DFT-r2SCAN run on Ba₅Bi₆O₁₈ (C2/m) finished: volume of the conventional unit cell = 959.9 Å³, number of atoms in the cell = 58
DFT-PBEsol run on LaTcB (P4/nmm) finished: volume of the conventional unit cell (Z = 2) = 101.2 Å³, volume per atom = 16.87 Å³
DFT-r2SCAN run on YPtP (P-6m2) finished: volume of the conventional unit cell (Z = 1) = 57.07 Å³, volume per atom = 19.02 Å³
SevenNet-0 (machine-learned potential) run on beta-dilithium sulfate (P2₁/c) finished: volume of the conventional unit cell (Z = 4) = 345.3 Å³
DFT-r2SCAN run on Zn₃BN₃ (P4/mmm) finished: volume of the conventional unit cell (7 atoms) = 72.94 Å³
DFT-r2SCAN run on LaYCu₂O₂Te₂ (P4mm) finished: volume of the conventional unit cell = 156.4 Å³, number of formula units Z = 1, volume per atom = 19.55 Å³
non-SCC DFTB (tight binding) run on α-quartz SiO2 (P3121) finished: volume of the conventional unit cell (9 atoms) = 110.7 Å³, volume per atom = 12.30 Å³
MACE-MPA-0 (machine-learned potential) run on LaFeSi₂ (Cmcm) finished: volume of the conventional unit cell = 290.1 Å³, number of formula units Z = 4
DFT-PBE run on CsLiTa2O6 (Fm-3m) finished: volume of the conventional unit cell = 536.0 Å³, number of formula units Z = 4
DFT-r2SCAN run on TiRuO4 (P2/c) finished: volume of the conventional unit cell (Z = 2) = 124.7 Å³
PBE+U run on BaLu₂Ni₂O₇ (C2/m) finished: volume of the conventional unit cell = 582.2 Å³, number of formula units Z = 4
r2SCAN+D3(BJ) run on C₁₈H₁₈Cl₂N₂O₂ (P1̄) finished: volume of the conventional unit cell = 406.3 Å³, number of formula units Z = 1
DFT-r2SCAN run on Ba₄Sn₃O₁₀ (I4/mmm) finished: volume of the conventional unit cell = 511.9 Å³, number of formula units Z = 2
r2SCAN+rVV10 run on Sc₂Ti₂O₇ (C2/m) finished: volume of the conventional unit cell = 285.3 Å³, number of atoms in the cell = 22
DFT-r2SCAN run on Mg5NbRh6 (Cmmm) finished: volume of the conventional unit cell (Z = 2) = 358.1 Å³
DFT-PBEsol run on Ti₅Ga₂ (P2₁/m) finished: volume of the conventional unit cell (14 atoms) = 220.8 Å³